Computed values

At the r2SCAN+rVV10 level, NaSrI3 (P3m1) (spin-unpolarized) shows a ρ_calc of 3.90 g/cm³ and a cohesive energy of the solid of 3.15 eV/atom.
According to r2SCAN, full-Heusler Fe2TiSi has a ρ_calc of 6.93 g/cm³, an energy above the convex hull of competing phases of -37 meV per atom and a cohesive energy of the solid of 5.20 eV/atom.
According to r2SCAN+rVV10, PbGe5Te6 (Cm) has a ρ_calc of 6.45 g/cm³, an energy above the convex hull of competing phases of 40 meV per atom and a cohesive energy of the solid of 3.30 eV/atom.
According to r2SCAN, ScAuSi (P-6m2) has a ρ_calc of 8.46 g/cm³, a cohesive energy of the solid of 4.84 eV/atom and a total density of states (TDOS) at EF of 0.12 per eV per atom.
According to r2SCAN+U+rVV10, LuFe2O4 (R-3m) has a ρ_calc of 6.82 g/cm³, an energy above the convex hull of competing phases of 65 meV per atom and a total density of states (TDOS) at EF of 0.15 per eV per atom.
At the r2SCAN+rVV10 level, Rb2CuNiCl6 (Cmmm) shows a ρ_calc of 3.70 g/cm³, an energy above the convex hull of competing phases of 37 meV per atom and a cohesive energy of the solid of 3.37 eV/atom.
According to r2SCAN, AlReO5 (Cc) has a ρ_calc of 5.19 g/cm³, an energy above the convex hull of competing phases of 97 meV per atom and a cohesive energy of the solid of 5.80 eV/atom.
At the r2SCAN level, Cs2CdZrSe4 (Fddd) shows a ρ_calc of 4.28 g/cm³ and a cohesive energy of the solid of 3.67 eV/atom.
According to r2SCAN, Hf5Zn3 (P63/mcm) has a ρ_calc of 11.68 g/cm³, an energy above the convex hull of competing phases of 106 meV per atom, a cohesive energy of the solid of 4.64 eV/atom and a total density of states (TDOS) at EF of 1.06 per eV per atom.
According to r2SCAN, Ga2UO6 (P-31m) has a ρ_calc of 7.83 g/cm³, an energy above the convex hull of competing phases of 35 meV per atom and a cohesive energy of the solid of 5.69 eV/atom.
According to r2SCAN, CaAl2Sb2O7 (R32) has a ρ_calc of 4.10 g/cm³, an energy above the convex hull of competing phases of 53 meV per atom and a cohesive energy of the solid of 5.36 eV/atom.
According to r2SCAN+U, SrMn2O8 (Fddd) has a ρ_calc of 3.25 g/cm³ and an energy above the convex hull of competing phases of 243 meV per atom.